## m-hafnium oxide, pair made of a Ca-on-Hf substitution and a Si-on-Hf substitution
PBE0 results
remark: the host may rearrange around Ca_Hf–Si_Hf(0); the host may rearrange around Ca_Hf(0)
E_bind for (Ca_{Hf}–Si_{Hf})^{0} formed from Ca_{Hf}^{0} + Si_{Hf}^{0} (energy released on pairing): 1.41 eV